Computed values

With r2SCAN+rVV10 with HSE06 band edges, we obtain for a film of dicobalt silicide (001) [Pnma] on zinc telluride (110) [F4̄3m] (remark: this method failed a lab check: a barrier's change between two metals on one substrate) a ΦBn of 0.940 eV and a ΦBp of 1.09 eV.
Calculations on a film of aluminum(111) [Fm3̄m] on silver aluminum telluride (110) [I4̄2d] with r2SCAN+rVV10 with HSE06 band edges (remark: this method failed a lab check: a barrier's change between two metals on one substrate) yield a ΦBn of 1.03 eV and a ΦBp of 0.930 eV.
With r2SCAN+rVV10 with HSE06 band edges, we obtain for lithium chloride (110) with a cobalt(0001) overlayer a ΦBn of 3.56 eV.
With r2SCAN with hybrid band edges, we obtain for gallium nitride with an a-Ta₀.₆Ge₀.₄O₂.₃ overlayer (remark: a learned potential made the glass; this method failed a lab check: barrier for electrons) a conduction band offset (Ta₀.₆Ge₀.₄O₂.₃ relative to GaN) of 1.535 eV.
Calculations on NiBi2 on 6H-SiC(0001) with r2SCAN with HSE06 band edges (remark: this method failed its lab check) yield a ΦBn of 1.08 eV and a ΦBp of 1.83 eV.
With r²SCAN, we obtain for NiSi(212)/Si(001) contact with Al dopant atoms on interfacial Si sites (1.69×10¹⁴ cm⁻²) (remark: a nearly equal site gives another shift; an idealized interface; this method failed its lab check) an electron barrier height of 0.62 eV and a hole Schottky barrier height of 0.16 eV.
Calculations on a film of lanthanum dihydride (111) [Fm3̄m] on palladium thiophosphate (0001) [P3̄m1] with r2SCAN+rVV10 with HSE06 band edges (remark: this method failed a lab check: a barrier's change between two metals on one substrate) yield a ΦBn of 0.53 eV and a ΦBp of 1.99 eV.
With r2SCAN+rVV10 with HSE06 band edges, we obtain for a film of titanium disilicide (010) [Cmcm] on indium niobate (010) [P2/c] (remark: this method failed a lab check: a barrier's change between two metals on one substrate) a ΦBn of 0.69 eV and a ΦBp of 4.18 eV.